DFT results

Crystal & Symmetry & Functional & Electrons per atom (filled shells, As 4s) & Band centre from the valence band top (filled shells, As 4s) [eV] & Electrons per atom (filled shells, As 4p) & Band centre from the valence band top (filled shells, As 4p) [eV] & Electrons per atom (filled shells, Te 5s) & Band centre from the valence band top (filled shells, Te 5s) [eV] \\
\hline
NaAsTeO6 & P-31c & r2SCAN & 0.7 & -9.09 & 1.2 & -4.89 & 0.8 & -9.28 \\